Calculated properties

LiBiZnO4 (Imma) / r²SCAN / energy separation between the two highest valence bands 0.30 eV
Cs2AlBS4 (Fddd) / r²SCAN+rVV10 / energy separation between the two highest valence bands 0.00 eV
C12H28BrN (I-4) / r²SCAN+rVV10 / energy separation between the two highest valence bands 0.00 eV
BiTiTaO6 (P-31c) / r²SCAN / energy separation between the two highest valence bands 1.20 eV
skutterudite Sn₃Ir₂Se₃ / r²SCAN / energy separation between the two highest valence bands 0.66 eV
orthorhombic RbPO₃ (Cmcm) / r²SCAN / energy separation between the two highest valence bands 0.02 eV
orthorhombic Na₃POS₃ (Cmc2₁) / r²SCAN / energy separation between the two highest valence bands 0.00 eV
monoclinic Ba₂Cu₂O₃ (C2/m) / r²SCAN / energy separation between the two highest valence bands 0.00 eV
tetragonal SeO₂ (P4₁2₁2) / r²SCAN / energy separation between the two highest valence bands 0.47 eV
hexagonal MgCuP (P6₃mc) / r²SCAN / energy separation between the two highest valence bands 0.00 eV
cubic Na3SbSe4 (I-43m) / r²SCAN+rVV10 / energy separation between the two highest valence bands 0.00 eV
trigonal CsCdRhBr₆ (P312) / r²SCAN+rVV10 / energy separation between the two highest valence bands 0.00 eV
triclinic Ti₂ON₂ (P1) / r²SCAN / energy separation between the two highest valence bands 0.04 eV
orthorhombic Na₂Mo₂O₇ (Cmce) / r²SCAN / energy separation between the two highest valence bands 0.00 eV
monoclinic RbBaCuCl₄ (P2₁/m) / r²SCAN+rVV10 / energy separation between the two highest valence bands 0.00 eV
monoclinic Li₃ErY₂Se₆ (C2/m) / r²SCAN / energy separation between the two highest valence bands 0.01 eV
orthorhombic CsBiHgTe₃ (Cmcm) / r²SCAN+rVV10 / energy separation between the two highest valence bands 0.01 eV
HfZr2N4 (Cmcm) / r²SCAN / energy separation between the two highest valence bands 0.28 eV
Ag3SbSe4 (Pmn21) / r²SCAN+rVV10 / energy separation between the two highest valence bands 0.00 eV
Na2Li2TiSe4 (I-42m) / r²SCAN+rVV10 / energy separation between the two highest valence bands 0.00 eV
trigonal K₂GeF₆ (P3̄m1) / r²SCAN / energy separation between the two highest valence bands 0.00 eV
Rb3Pm2SmS6 (C2/m) / r²SCAN+rVV10 / energy separation between the two highest valence bands 0.00 eV
monoclinic Ba₅CrN₅ (C2/m) / r²SCAN+rVV10 / energy separation between the two highest valence bands 0.82 eV
cubic RaF₂ (Fm3̄m) / r²SCAN / energy separation between the two highest valence bands 0.00 eV
monoclinic Mg₂UO₂(PO₄)₂ (C2/m) / r²SCAN / energy separation between the two highest valence bands 0.01 eV
trigonal NaLiMgO₂ (P3m1) / r²SCAN / energy separation between the two highest valence bands 0.00 eV
monoclinic LuZrF₇ (P2₁) / r²SCAN / energy separation between the two highest valence bands 0.00 eV
triclinic C₁₁H₉F₂N₅OS (P1̄) / r²SCAN+rVV10 / energy separation between the two highest valence bands 0.00 eV
Tl4PoSe4 (C2/m) / r²SCAN+rVV10 / energy separation between the two highest valence bands 0.44 eV
rhombohedral ordered BaSe₀.₇₅S₀.₂₅ (R3̄m) / r²SCAN+rVV10 / energy separation between the two highest valence bands 0.00 eV
Se2F (P1) / r²SCAN+rVV10 / energy separation between the two highest valence bands 1.74 eV
triclinic C₁₁H₁₇N₃O₄S (P1̄) / r²SCAN+rVV10 / energy separation between the two highest valence bands 0.01 eV